Within r²SCAN, Fe8Sn in I4/mmm is found to have an energy above the hull (EAH) of 125 meV atom⁻¹, an atomisation energy per atom of 4.38 eV/atom, a total density of states (TDOS) at EF of 0.69 per eV per atom, a Sommerfeld parameter γ from the bare DOS at EF of 14.58 mJ/(mol K²), a volumetric mass density of 8.07 g/cm^3 and a formation energy with SOC of 0.125 eV/atom.